{"compound": "rock-salt GeC", "space_group": "Fm-3m", "method": "MACE-MPA-0 (machine-learned potential)", "cell volume V (8 atoms) [Å³]": 88.36, "volume per atom [Å³]": 11.04}
{"compound": "RuAg", "space_group": "R-3m", "method": "PBEsol", "remark": "doubtful", "volume of the conventional unit cell (hexagonal axes, 6 atoms) [Å³]": 88.64}